Simulation summary

[r2SCAN+rVV10] film of hexagonal Zr(10-11) on tetragonal SrS2(001), coincidence cell 3 (remark: this method failed a lab check: work of separation): separation work = 3.49 J m⁻²
[HSE06 + spin-orbit coupling] BaGeN2 (Cmce, no. 64), electrons as charge carriers: thermoelectric power at room temperature and a carrier density of 1e+18 cm⁻³ = -356 μV/K, thermoelectric power at room temperature and a carrier density of 1e+19 cm⁻³ = -171 μV/K, thermoelectric power at room temperature and a carrier density of 1e+20 cm⁻³ = -49 μV/K, thermoelectric power at room temperature and a carrier density of 1e+21 cm⁻³ = -48 μV/K
[G₀W₀@r2SCAN] TiTa5C3 (C2/m, no. 12): hot-electron lifetime at 2 eV (G0W0) = 6.8 fs, mean free path for inelastic scattering of 2 eV electrons at the G0W0 level = 1.9 nm, mean free path for inelastic scattering of 5 eV electrons at the G0W0 level = 0.4 nm, τ_h at 2 eV (G₀W₀) = 8.3 fs, G0W0 hole inelastic mean free path at 2 eV = 1.7 nm
[DFT (r2SCAN)] SrMg2Ga4 (Immm): absolute value of eQV_zz/h at the magnesium nucleus = 6.63 MHz, position of the highest-frequency peak in the magnesium NQR spectrum = 1.88 MHz
[DFT (r2SCAN)] La3Al4Si4 (Immm): optical dielectric constant (real part, 633 nm) = -5.3, dielectric loss factor ε″ at 633 nm wavelength = 15
[DFT (r2SCAN)] NiCu2P (R3m, no. 160): unscreened Drude plasma energy = 5.25 eV, smallest principal value of unscreened ħω_p = 2.87 eV, lowest plasmon energy = 18.35 eV, fraction of incident sunlight absorbed by an opaque specimen = 43 %, visible transmittance T_vis at a film thickness of 10 nm = 30 %, spectral width of the hyperbolic regime = 0.00 eV
[hybrid DFT (HSE06)] Ti3NbC3 (Cmcm, no. 63): E_form = -0.89 eV/atom
[r2SCAN+rVV10] In2SnTe2 (C2/m): σ_abs/V for a small spherical nanoparticle in water at λ = 400–700 nm = 11 μm²/μm³, σ_abs/V for a small spherical nanoparticle in water at λ = 700–1350 nm = 2.4 μm²/μm³